DFT results

We ran r2SCAN+rVV10 shifted to the HSE06 gap on K2TlVSe4 in #121 and found that its n(0) is 2.54, its electronic contribution to the dielectric constant is 6.45, its index of refraction at 589 nm is 3.03, its double refraction at long wavelengths is 0.446, its birefringence at 589 nm is 0.869 and its direct absorption edge (α = 1 μm⁻¹) is 2.19 eV.